WC run on Mg2NiAl3 (space group P63/mmc) (remark: doubtful: it includes the strain energy of another functional's geometry) finished: formation energy = -0.24 eV/atom
r2SCAN run on Pr2(CN2)3 (space group C2/m) finished: formation energy = -0.87 eV/atom
r2SCAN run on Cu₃Pd₃V₂ (space group C222, No. 21) (remark: not the ground state) finished: formation energy = -0.13 eV/atom
r2SCAN run on Au₄Cu₅Zn₂ (space group P2/m, No. 10) finished: formation energy = -0.03 eV/atom
HSE06 run on Ti4RhIn (space group P4/mmm) (remark: doubtful: it relaxed to a cell whose proportions differ from the given one's by over 8%) finished: formation energy = -0.48 eV/atom
PBEsol run on AlInS₃ (space group Cc, No. 9) finished: formation energy = -0.81 eV/atom
HSE06 run on Ti4BO (space group P2/m) finished: formation energy = -1.13 eV/atom
r2SCAN run on Ag₂CuY₈ (space group C2/m, No. 12) finished: formation energy = -0.12 eV/atom
r2SCAN run on Ba4PtIn (space group P21/m) finished: formation energy = -0.51 eV/atom
r2SCAN+rVV10 run on Cs₁₂GaGe₄NbS₁₈ (space group Cm, No. 8) finished: formation energy = -1.23 eV/atom
HSE06+D3 run on AgAlP₄Si₂ (space group I4̄2m, No. 121) finished: formation energy = -0.24 eV/atom
r2SCAN run on Al₃PtSr₂ (space group P6₃/mmc, No. 194) finished: formation energy = -0.61 eV/atom
r2SCAN run on BCo₂Ga₂Y (space group P4/mmm, No. 123) finished: formation energy = -0.47 eV/atom
r2SCAN+rVV10 run on Ba₅Bi₅Sb₂ (space group C2/m, No. 12) finished: formation energy = -0.92 eV/atom
r2SCAN run on AlNiTh (space group P6̄2m, No. 189) finished: formation energy = -0.60 eV/atom
r2SCAN run on BaO₄SrZr (space group Cmme, No. 67) finished: formation energy = -3.39 eV/atom
PET-OMAD-S (machine-learned potential) run on Ge₂SeSn₂Te₃ (space group Cmmm, No. 65) finished: formation energy = -0.21 eV/atom
r2SCAN+U run on Ba₂CuF₆ (space group C2/m, No. 12) finished: formation energy = -3.44 eV/atom
PBEsol run on Pd₆YZn₅ (space group Cmmm, No. 65) finished: formation energy = -0.61 eV/atom
PBEsol run on V4ZnGa3 (space group P-4m2) finished: formation energy = -0.15 eV/atom
r2SCAN+U run on MnO₁₂V₄ (space group C2, No. 5) finished: formation energy = -2.15 eV/atom
r2SCAN run on CaB12C2 (space group Imma) finished: formation energy = -0.28 eV/atom
r2SCAN+rVV10 run on Pb₂S₆SrU (space group R3, No. 146) finished: formation energy = -1.24 eV/atom
r2SCAN+rVV10 run on SbSe2 (space group C2/m) finished: formation energy = -0.24 eV/atom
r2SCANh run on Ba2AgBiTi4O12 (space group Amm2) finished: formation energy = -2.88 eV/atom
r2SCAN run on Mg₃Rh₂Y₃Zn (space group P6̄2m, No. 189) finished: formation energy = -0.52 eV/atom
r2SCAN run on BiO₃Pd (space group P2₁/m, No. 11) finished: formation energy = -0.90 eV/atom
r2SCAN run on cadmium diphosphide (space group I4₁22, No. 98) finished: formation energy = -0.18 eV/atom
PBEsol run on AgAu2CuIn2 (space group P3m1) finished: formation energy = -0.03 eV/atom
LDA run on ZnHfN2 (space group R-3m) (remark: doubtful: it includes the strain energy of another functional's geometry) finished: formation energy = -1.16 eV/atom
PBEsol run on BaBiCdH (space group P4/nmm, No. 129) finished: formation energy = -0.53 eV/atom
r2SCAN run on Mn₄MoZr (space group F4̄3m, No. 216) finished: formation energy = 0.01 eV/atom